First-principles data

Cs3LuBrCl5 in P1; r2SCAN meta-GGA; volume of the conventional unit cell 385.4 Å³; number of atoms in the cell 10
WReS2Se2 in P-3m1; PBE+D3(BJ); unit-cell volume (12 atoms) 219.5 Å³; volume per atom 18.29 Å³
BaGaN in P4/nmm; r2SCAN+rVV10; unit-cell volume (Z = 2) 129.5 Å³
FeCo5Ga6 in Immm; r2SCAN meta-GGA; volume of the conventional unit cell (24 atoms) 282.2 Å³; volume per atom 11.76 Å³
Fe3Ni5 in Pmm2; GGA-PBE; volume of the unit cell 89.71 Å³; number of formula units Z 1
In2GaAl3P5N in P31m; GGA-PBE; cell volume (12 atoms) 243.8 Å³; volume per atom 20.32 Å³
La7Ta8SbO8N16 in P1; HSE06 hybrid DFT; cell volume (40 atoms) 529.6 Å³; volume per atom 13.24 Å³
In4Se3S in R3m; DFT-LDA; unit cell volume (hexagonal axes) 656.8 Å³; number of formula units Z 3; volume per atom 27.37 Å³
beta-gallium oxide in C2/m; r2SCAN+D4; volume of the unit cell (Z = 4) 208.2 Å³; volume per atom 10.41 Å³
barium titanium sulfide in P4mm; HSE06 hybrid DFT; cell volume V 111.7 Å³; number of formula units Z 1
SiC in Cm; RPBE; unit cell volume (12 atoms) 130.2 Å³
Co7Zn5B3 in Pmma; GGA-PBE; cell volume (Z = 2) 313.5 Å³
Ag2GaBO4 in Pc; r2SCAN meta-GGA; conventional cell volume 181.0 Å³; number of formula units Z 2; volume per atom 11.31 Å³
InGaAlN3 in P3m1; GGA-PBE; cell volume V (12 atoms) 154.5 Å³; volume per atom 12.88 Å³
Sc4Sb2PTe in P4/mmm; mBEEF; conventional cell volume 190.6 Å³; number of formula units Z 1
Al6P4SbAs in Cm; GFN1-xTB (tight binding); cell volume V (Z = 2) 523.6 Å³